First-principles data

Q: What does r2SCAN+rVV10 with HSE06 band edges give for hexagonal BeO(112̄0)/cubic PbTe(110)?
A: The valence band offset ΔE_v (positive if lower in PbTe) is -3.79 eV.

Task: estimate the r2SCAN meta-GGA result for LiThNSe in R3̄m.
Answer: average electron effective mass 0.58 m_e

Task: estimate the r2SCAN meta-GGA result for the Sb 3d core level of ordered AlSb₀.₅As₀.₅ in P4̄m2 (reference: antimony, in space group 166).
Answer: BE relative to the VBM 527.17 eV, core-electron binding energy shift (ΔCEBE) -1.03 eV, initial-state shift -1.65 eV and final-state contribution to the core-level shift 0.62 eV

Q: What does PBEsol+D3(BJ) give for Sn₄C₂TeSe in P6̄m2?
A: The V/N is 19.2 Å³ per atom.

Q: What does r2SCAN meta-GGA give for ordered Sr₀.₈Ca₀.₂H₂ in R3̄m?
A: The ab-plane hole mass is 0.39 m_e and the c-axis hole effective mass is 0.44 m_e.

Q: What does r2SCAN meta-GGA give for Cu3TaO4 in C2/c?
A: The formation energy is -1.61 eV/atom.

Q: What does r2SCAN meta-GGA give for Fe₅RuIr₆ in Immm?
A: The J_s is 0.12 T and the P(E_F) is 4 %.

Q: What does r2SCAN+rVV10 give for Rb₅Nb₂S₄Br₉ in Immm?
A: The absolute value of eQV_zz/h at the sulfur nucleus is 31.1 MHz and the max. NQR freq. (S) is 15.7 MHz.

Q: What does r2SCAN meta-GGA give for Sr₂RhIrSn₄ in Amm2?
A: The ρλ product along the least favorable axis is 25.8 ×10⁻¹⁶ Ω m².

Task: estimate the r2SCAN meta-GGA result for Ti₆RuGa₃ in P2₁/m.
Answer: V/N 15.6 Å³ per atom

Q: What does r2SCAN+rVV10 with HSE06 band edges give for Fm-3m PbSe(110) on P63/m Ba4Ta2O9(0001)?
A: The valence band offset ΔE_v (positive if lower in Ba₄Ta₂O₉) is 2.60 eV.

Q: What does r2SCAN+rVV10 give for AuSb2Xe2F12 in P-1?
A: The per-atom electron population of the occupied Au(5d) states is 9.3, the gold 5d band centre (filled states only, valence band top at zero) is -2.42 eV, the per-atom electron population of the occupied Sb(5s) states is 0.6, the antimony 5s band centre (filled states only, valence band top at zero) is -8.45 eV, the per-atom electron population of the occupied Sb(5p) states is 0.8 and the antimony 5p band centre (filled states only, valence band top at zero) is -5.11 eV.

Task: estimate the HSE06+D3 result for LaNbF7 in P21 (remark: the magnetic order is undecided).
Answer: net spin moment 0.00 Bohr magnetons per atom

Task: estimate the G0W0 from r2SCAN result for TaF₃ in Pm3̄m.
Answer: excited-electron lifetime at 2 eV from one-shot GW 1.2 fs, inelastic mean free path of electrons at 2 eV from one-shot GW 0.4 nm and inelastic mean free path of electrons at 5 eV from one-shot GW 0.2 nm

Task: estimate the r2SCAN meta-GGA result for BaLaPt₂ in P4/mmm.
Answer: electric field gradient V_zz at Ba -4.83 ×10²¹ V/m², quadrupole asymmetry parameter for barium 0.00, absolute value of eQV_zz/h at the barium nucleus 27.6 MHz, max. NQR freq. (Ba) 13.8 MHz, electric field gradient V_zz at La 6.14 ×10²¹ V/m² and quadrupole asymmetry parameter for lanthanum 0.00

Task: estimate the r2SCAN+rVV10 result for RbAgBr₆ in P1̄.
Answer: V/N 34.8 Å³ per atom

Q: What does r2SCAN meta-GGA give for Zr2O3 in Pnma?
A: The bandgap pressure coefficient α_P is -1.4 meV/GPa, the calculated hydrostatic deformation potential of the gap (dE_g/dlnV) is 0.32 eV, the calculated direct-gap volume deformation potential a_V is -0.16 eV and the modulus of hydrostatic compression is 224 GPa.

Q: What does r2SCAN+rVV10 give for RbSc2Cl6 in C2/m?
A: The hull distance is 21 meV/atom, the cohesive energy per atom is 4.32 eV/atom and the volumetric mass density is 2.42 g/cm^3.

Task: estimate the r2SCAN meta-GGA result for SrPd₃P in P4/nmm.
Answer: CIE 1976 lightness 76, CIELAB a* -2, CIE b* 5 and CIELAB chroma 5

Q: What does r2SCAN meta-GGA give for the 119Sn Mössbauer effect in V₃Cr₃Sn₂ in R32?
A: The chemical isomer shift of tin relative to SnO₂ or CaSnO₃ is 1.45 mm/s, the ΔE_Q(Sn) is -0.31 mm/s, the electric field gradient V_zz at Sn is 3.73 ×10²¹ V/m² and the quadrupole asymmetry parameter for tin is 0.17.

Q: What does r2SCAN meta-GGA give for Y₃Mg₃AuAl₂ in P6̄2m?
A: The imaginary part of the interband dielectric function at 3 eV is 8.5 and the imaginary part of the interband dielectric function at 5 eV is 7.0.

Task: estimate the r2SCAN+rVV10 result for CaPu₂Te₄ in I4̄2d.
Answer: electric field gradient V_zz at Ca 1.58 ×10²¹ V/m², quadrupole asymmetry parameter for calcium 0.00, absolute value of eQV_zz/h at the calcium nucleus 1.56 MHz, max. NQR freq. (Ca) 0.333 MHz, electric field gradient V_zz at Te -2.92 ×10²¹ V/m² and quadrupole asymmetry parameter for tellurium 0.67

Q: What does r2SCAN+rVV10 give for Li₂CePaTe₄ in P2/m?
A: The per-atom electron population of the occupied Ce(5d) states is 1.9, the per-atom electron population of the occupied Ce(4f) states is 1.3, the E_F-referenced center of mass of the occupied Ce 4f partial DOS is -0.78 eV, the per-atom electron population of the occupied Pa(6d) states is 2.5, the per-atom electron population of the occupied Pa(5f) states is 1.9 and the E_F-referenced center of mass of the occupied Pa 5f partial DOS is -0.68 eV.

Task: estimate the HSE06 with spin–orbit coupling result for holes in BaSe₂O₅ in P2₁/c (remark: The holes are so heavy that they may hop rather than move in bands, which the calculation assumes).
Answer: Seebeck coefficient (1e+18 cm⁻³ doping, 300 K) 735 μV/K, Seebeck coefficient (1e+19 cm⁻³ doping, 300 K) 537 μV/K, Seebeck coefficient (1e+20 cm⁻³ doping, 300 K) 338 μV/K and Seebeck coefficient (1e+21 cm⁻³ doping, 300 K) 142 μV/K